Simulation summary

When Hf₃NbC₂N₂ (P4mm, tetragonal) is calculated with BEEF-vdW, the unit cell volume is 95.34 Å³ and the number of atoms in the cell is 8.